Computed values

Boltzmann equation in r2SCAN+rVV10 predicts that HfSe₃ (hafnium triselenide) in P2₁/m has a wave-like tunneling fraction of the lattice thermal conductivity at 300 K from the Boltzmann transport equation with r2SCAN of 2.26 %, a ratio of κL in the most conductive direction to that in the least conductive at 300 K (Boltzmann transport, r²SCAN) of 9.35, a vdW-corrected r2SCAN phonon thermal conductivity κph in the direction of poorest heat conduction at 300 K of 0.856 W/mK, a mean fractional phonon linewidth ⟨Γ/ω⟩ at T = 300 K from vdW-corrected r²SCAN of 2.2 % and an isotropic average of the lattice thermal conductivity tensor at 300 K (Boltzmann transport, r2SCAN meta-GGA) of 4.43 W/mK.
Boltzmann equation in r2SCAN gives MgGeP2 in I-42d a wave-like tunneling fraction of the lattice thermal conductivity at 300 K from the Boltzmann transport equation with r2SCAN of 0.93 %, a ratio of κL in the most conductive direction to that in the least conductive at 300 K (Boltzmann transport, r²SCAN) of 1.14, a lattice thermal conductivity along the least conductive direction at 300 K (BTE, r2SCAN) of 22.58 W/mK, an average phonon broadening relative to mode frequency at 300 K from the BTE with the r2SCAN functional of 0.67 %, an isotropic average of the lattice thermal conductivity tensor at 300 K (Boltzmann transport, r2SCAN meta-GGA) of 23.66 W/mK and a mean phonon thermal conductivity κph at 300 K and 20 nm grain size calculated with the r2SCAN functional of 4.75 W/mK.
Boltzmann equation in r2SCAN predicts that α-WLa₂O₆ has a wave-like tunneling fraction of the lattice thermal conductivity at 300 K from the Boltzmann transport equation with r2SCAN of 34.56 % and a mean relative phonon linewidth at 300 K (r2SCAN) of 3.7 %.
Boltzmann equation in r2SCAN predicts that InCdPS in R3m has a wave-like tunneling fraction of the lattice thermal conductivity at 300 K from the Boltzmann transport equation with r2SCAN of 0.31 %, a ratio of κL in the most conductive direction to that in the least conductive at 300 K (Boltzmann transport, r²SCAN) of 1.09, a lattice thermal conductivity along the least conductive direction at 300 K (BTE, r2SCAN) of 17.53 W/mK, an average phonon broadening relative to mode frequency at 300 K from the BTE with the r2SCAN functional of 0.62 % and an isotropic average of the lattice thermal conductivity tensor at 300 K (Boltzmann transport, r2SCAN meta-GGA) of 18.62 W/mK.